According to r²SCAN+rVV10, Heusler SnCuRh2 has an a-axis plasma energy ħω_p of 5.18 eV, a plasma frequency ωp along b of 5.18 eV, an ωp,c of 5.18 eV and a maximum plasma frequency over all directions of 5.18 eV.